Simulation summary

formula  symmetry  method  result
Ni2RhTe4  Imma  r2SCAN meta-GGA  EFG tensor eigenvalue V_zz for Rh -3.33 ×10²¹ V/m²; EFG asymmetry parameter η at the Rh site 0.08
AuSb  Fm-3m, cubic  r2SCAN meta-GGA  g(E_F) 0.47 per eV per atom
Zr2CoAl3  R-3m, rhombohedral  r2SCAN meta-GGA  CIE 1976 lightness 76; CIELAB a* (+ red, − green) 1; color parameter b* 2; metric chroma C*_ab 2
Sr3CaAu6Ag2  F222  GGA-PBEsol  mean atomic volume 24.0 Å³/atom